P$\bar{4}$m2 InGaAs$_2$(001) [zincblende (100)] covered by Fm$\bar{3}$m titanium nitride (100) by r2SCAN+rVV10 (remark: this method failed a lab check: work of separation) → interfacial work of separation 1.05 J/m²